Tb12Os5C15 (space group P-62m)
functional: DFT (r2SCAN)
states at the Fermi level: 0.52 per eV per atom

C12H10Cl2NNaO5 (space group P-1)
functional: r2SCAN+rVV10
hole mass (at 13° from a): 2.0 m_e
hole mass (at 14° from the normal to the ac plane): 12 m_e

rhombohedral As2 Ga7 P5 (space group R3m, rhombohedral)
functional: DFT (r2SCAN)
lowest optical phonon at the zone centre (negative if imaginary): 42.85 cm⁻¹
mean electronic relative permittivity: 9.901
long-wavelength refractive index (mean over directions): 3.147

WS2/PdSe2 vdW heterojunction
functional: r2SCAN+rVV10
binding energy: 15.6 meV/Å²
spacing: 3.33 Å
interface dipole: 0.0280 eV

CrB-type SrSi
functional: r2SCAN with spin–orbit coupling
remark: The undoped crystal's own electrons and holes change the coefficient by 10 μV/K or more up to 10²¹ per cm³ at 300 K, up to 10²¹ at 600 K and up to 10²¹ at 900 K, and the second set's often at heavier doping and lower temperature too. Those values, of which some even have their sign reversed, hang on the overlap, and on giving electrons and holes the same relaxation time. r2SCAN can close a real gap
undoped Seebeck coefficient (c, 300 K): 0 μV/K
undoped Seebeck coefficient (c, 600 K): -5 μV/K
undoped Seebeck coefficient (c, 900 K): -16 μV/K

tetragonal Ag2 Mg1 S4 Sn1 (space group I-4, tetragonal)
functional: DFT (r2SCAN)
elastic constant (C16): -0.2 GPa

Heusler Co2TiGe(100) slab, TiGe termination above 2 Co
functional: DFT (r2SCAN)
work function: 3.61 eV

tetragonal Ag2 Ca1 Sn2 (space group I4/mmm, tetragonal)
functional: DFT (r2SCAN)
plasma frequency: 5.31 eV
rms Fermi velocity: 9.06 ×10⁵ m/s
resistivity times mean free path: 16.5 ×10⁻¹⁶ Ω m²
lowest plasma frequency: 4.95 eV
highest plasma frequency: 5.96 eV
resistivity times mean free path along best axis: 13.0 ×10⁻¹⁶ Ω m²

chalcopyrite BeSnAs2
functional: HSE06+D3
calculated least direct gap: 1.42 eV
calculated band gap with spin-orbit coupling: 1.14 eV
density: 5.45 g/cm³
energy above competing phases: -72 meV/atom

hexagonal Mo1 S6 Ta3 (space group P6322, hexagonal)
functional: DFT (r2SCAN)
mean Bader basin volume (Ta): 13.2 Å³
mean Bader basin volume (Mo): 14.1 Å³
mean Bader basin volume (S): 20.6 Å³

tetragonal Ag1 Cu1 Ga2 Se4 (space group I-4, tetragonal), at p = 4 GPa
functional: DFT (PBEsol)
lowest optical phonon at the zone centre (negative if imaginary): 30.56 cm⁻¹

cubic Ca1 Mg1 Ni4 (space group F-43m, cubic)
functional: DFT (r2SCAN)
states at the Fermi level per eV per atom of its element (Ca 3d): 0.32
states at the Fermi level per eV per atom of its element (Ni 3d): 0.81

tetragonal Al3 Au5 (space group P4/mmm, tetragonal)
functional: DFT (r2SCAN)
states at Fermi level with spin-orbit coupling: 0.23 per eV per atom

orthorhombic Ca2 Co5 Si4 (space group Fmmm, orthorhombic)
functional: DFT (r2SCAN)
field gradient Vzz (Ca): 1.89 ×10²¹ V/m²
field gradient's asymmetry (Ca): 0.62
quadrupole coupling size (Ca): 1.86 MHz
highest NQR line (Ca): 0.383 MHz
field gradient Vzz (Si): -4.09 ×10²¹ V/m²
field gradient's asymmetry (Si): 0.99

CdO2 (space group Pnnm)
functional: hybrid DFT (HSE06)
calculated band gap: 2.66 eV

tetragonal Pb3 Te5 Zn2 (space group I-4m2, tetragonal)
functional: AK13
calculated band gap: 1.31 eV

Sc3Se (space group Pnma)
functional: DFT (r2SCAN)
elastic constant (C11): 132 GPa
elastic constant (C12): 47.8 GPa
elastic constant (C13): 53.0 GPa
elastic constant (C22): 124 GPa
elastic constant (C23): 34.2 GPa
elastic constant (C33): 93.3 GPa

HfCr2Pt9 (space group P4/mmm)
functional: DFT (r2SCAN)
states at the Fermi level per eV per atom of its element (Hf 5d): 0.15
states at the Fermi level per eV per atom of its element (Cr 3d): 1.39
states at the Fermi level per eV per atom of its element (Pt 5d): 0.90

orthorhombic Ru2 Si1 (space group Pnma, orthorhombic)
functional: DFT (LDA)
formation energy: -0.42 eV per atom

trigonal Al2 Cu2 Hf1 Ni2 Zr1 (space group P-3m1, trigonal), 2/2 superlattice
functional: DFT (r2SCAN)
density: 8.001 g/cm³
mean distance to the nearest neighbour: 2.507 Å
lattice constant a: 4.128 Å
lattice constant c: 15.98 Å
mean distance from Zr to its 14 nearest neighbours: 2.891 Å
mean distance from Hf to its 14 nearest neighbours: 2.875 Å

NbPtSi/β-Ga2O3(001)
functional: DFT (r2SCAN)
interface energy: 1.80 J/m²

monoclinic In3 Sn1 Sr3 (space group C2/m, monoclinic)
functional: DFT (r2SCAN)
mean Bader charge (Sr): 1.32 e
mean Bader charge (In): -1.01 e
mean Bader charge (Sn): -0.96 e

monoclinic Ga2 Ge5 La4 (space group P2/m, monoclinic)
functional: DFT (r2SCAN)
electrons per atom (filled shells, Ga 4p): 2.1
band centre from the Fermi level (filled shells, Ga 4p): -2.83 eV
electrons per atom (filled shells, Ge 4s): 1.4
band centre from the Fermi level (filled shells, Ge 4s): -8.23 eV
electrons per atom (filled shells, Ge 4p): 2.7
band centre from the Fermi level (filled shells, Ge 4p): -2.45 eV

Fe10Al6B (space group P-31m)
functional: DFT (r2SCAN)
volume: 12.2 Å³ per atom

ε-Co (space group P4132, cubic), evaluated at temperature T = 300 K
functional: DFT (r2SCAN)
median free path (heat carriers): 2.2 nm
median speed (heat carriers): 1.9 km/s
median lifetime (heat carriers): 0.91 ps

tetragonal Ni1 Rh2 Sb1 (space group I4/mmm, tetragonal)
functional: DFT (r2SCAN)
lowest optical phonon at the zone centre (negative if imaginary): -148.1 cm⁻¹

I41md NbP(001) on F-43m ZnSe(110)
functional: r2SCAN+rVV10
shortest distance across: 2.61 Å

ScNiSn (space group Pnma)
functional: DFT (r2SCAN)
field gradient Vzz (Sc): -0.86 ×10²¹ V/m²
field gradient's asymmetry (Sc): 0.01
quadrupole coupling size (Sc): 4.59 MHz
highest NQR line (Sc): 0.983 MHz
field gradient Vzz (Ni): 1.64 ×10²¹ V/m²
field gradient's asymmetry (Ni): 0.81

orthorhombic Ca1 Ga1 La1 Pt1 (space group Amm2, orthorhombic)
functional: DFT (r2SCAN)
electrons per atom (filled shells, La 5d): 2.2
band centre from the Fermi level (filled shells, La 5d): -2.26 eV
electrons per atom (filled shells, La 4f): 0.2
band centre from the Fermi level (filled shells, La 4f): -1.92 eV
electrons per atom (filled shells, Pt 5d): 9.0
band centre from the Fermi level (filled shells, Pt 5d): -3.41 eV

tetragonal Ag1 K1 Se1 (space group P4/nmm, tetragonal)
functional: GW (G0W0@r2SCAN)
quasiparticle weight at valence top: 0.76
quasiparticle weight at conduction bottom: 0.80

Mn4PaSnS8 (space group R3m)
functional: DFT (r2SCAN)
magnetisation: 0.35 T
spin polarisation at Fermi level: -32 %

orthorhombic Ca1 La5 Zn6 (space group Cmmm, orthorhombic)
functional: DFT (r2SCAN)
elastic constant (C11): 83.4 GPa
elastic constant (C12): 21.7 GPa
elastic constant (C13): 35.5 GPa
elastic constant (C22): 82.7 GPa
elastic constant (C23): 36.0 GPa
elastic constant (C33): 68.2 GPa